DFT results

Mobile holes (h⁺) in Bi$_2$Ga$_4$O$_9$ (#55) was studied in r2SCAN + spin-orbit coupling, where its maximum PF/τ at 300 K equals 20 ×10¹⁰ W/(m K² s), its maximum PF/τ at 600 K equals 23 ×10¹⁰ W/(m K² s) and its maximum PF/τ at 900 K equals 22 ×10¹⁰ W/(m K² s).

Lu$_2$RuO$_5$ (#194) was studied in r2SCAN, where its magnetic moment equals 0.00 Bohr magnetons per atom.